Calculated properties

[DFT (r2SCAN)] Sc₄PtGe₃ (space group Pmm2, #25): total DOS at the Fermi energy calculated with SOC = 0.59 per eV per atom
[DFT (r2SCAN)] YCoZn2 (space group Cmcm): Θ_CW = 303 K
[DFT (r2SCAN)] β-copper(I) gallium oxide, (010)-oriented surface, outermost layer O, subsurface CuGa: surface relaxation Δz of the outer O atoms (relative to the slab center, outward positive) = 0.16 Å
[DFT (r2SCAN)] Zn₅Ga₂₀O₂N₂₂ (space group Imm2, #44): V/N = 12.5 Å3/atom